| compound | space group | method | remark | result |
|---|---|---|---|---|
| Mo3Pt5 | P4/mmm | SevenNet-0 (machine-learned potential) | - | conventional cell volume (8 atoms) 124.2 Å³; volume per atom 15.52 Å³ |
| Ag2PbSeI2 | R3m | r2SCAN meta-GGA | - | conventional cell volume (hexagonal axes, 18 atoms) 597.8 Å³ |
| NbMn2Pt9 | P4/mmm | r2SCAN meta-GGA | - | conventional cell volume 182.8 Å³; number of formula units Z 1; volume per atom 15.23 Å³ |
| ferroelectric LiTaO3 | R3c | SevenNet-0+D3(BJ) (machine-learned potential) | - | conventional cell volume (hexagonal axes, 30 atoms) 317.6 Å³ |
| In3GaPSb3 | R3m | DFT-LDA | - | conventional cell volume (hexagonal axes) 719.3 Å³; number of formula units Z 3 |
| Zr6RuTeSe | P-6 | HSE06 hybrid DFT | - | conventional cell volume (Z = 1) 184.7 Å³ |
| Hf2ZrGa4 | I4/mmm | r2SCAN meta-GGA | - | conventional cell volume 256.5 Å³; number of formula units Z 2 |
| CrIr2O7 | P21 | r2SCAN+rVV10 | - | conventional cell volume (20 atoms) 258.2 Å³ |
| In3TeSe3 | R-3 | r2SCAN+rVV10 | - | conventional cell volume (hexagonal axes) 1242 Å³; number of atoms in the cell 42 |
| HfTiSi | I4/mmm | HSE06 hybrid DFT | - | conventional cell volume 205.1 Å³; number of atoms in the cell 12 |
| Sr3VBiO8 | R3m | DFT (PBEsol) | - | conventional cell volume (hexagonal axes) 596.9 Å³; number of formula units Z 3 |
| CaPb3S4 | Pm-3m | DFT (PBEsol) | - | conventional cell volume 200.0 Å³; number of atoms in the cell 8 |
| CrWSb4 | I422 | r2SCAN meta-GGA | - | conventional cell volume (Z = 2) 252.9 Å³; volume per atom 21.07 Å³ |
| PbB2HfSe6 | R-3 | MS-B86bl | - | conventional cell volume (hexagonal axes, Z = 3) 776.3 Å³; volume per atom 25.88 Å³ |
| Ge2Si | Imm2 | GFN1-xTB (tight binding) | - | conventional cell volume 282.4 Å³; number of atoms in the cell 12; volume per atom 23.53 Å³ |
| LaCO | C2/m | r2SCAN meta-GGA | - | conventional cell volume 207.6 Å³; number of atoms in the cell 12 |
| AlVO4 | Cmcm | r2SCAN meta-GGA | - | conventional cell volume (Z = 4) 258.2 Å³ |
| Ta2Nb2MoP5 | P-6m2 | DFT (PBEsol) | - | conventional cell volume 152.3 Å³; number of atoms in the cell 10 |
| KCuH3 | I4/mmm | DFT (PBEsol) | - | conventional cell volume (Z = 4) 224.6 Å³ |
| SiP2O7 | P63/m | r2SCAN meta-GGA | - | conventional cell volume 232.0 Å³; number of formula units Z 2 |
| Cs2LaUSe4 | P2/m | r2SCAN+rVV10 | - | conventional cell volume 279.5 Å³; number of formula units Z 1; volume per atom 34.94 Å³ |
| SrP | C2/m | DFT (PBEsol) | - | conventional cell volume (8 atoms) 203.8 Å³ |
| TeN2 | Fd-3m | r2SCAN meta-GGA | doubtful | conventional cell volume 622.0 Å³; number of formula units Z 8; volume per atom 25.92 Å³ |
| AuSnSb2 | Cmmm | r2SCAN+rVV10 | - | conventional cell volume 203.2 Å³; number of formula units Z 2 |